When K2CdSnS4 in I-4 is calculated with LDA, the unit cell volume (Z = 2) is 421.9 Å³. We ran r2SCAN+rVV10 on rhombohedral K4U3ZrSe8 in R-3m and found that its unit cell volume (hexagonal axes) is 1382 Å³ and its number of formula units Z is 3.